{"compound": "CrSeS", "space_group": "P-3m1", "method": "r2SCAN+rVV10", "mean Bader charge (Cr) [e]": 1.22, "mean Bader charge (Se) [e]": -0.53, "mean Bader charge (S) [e]": -0.69}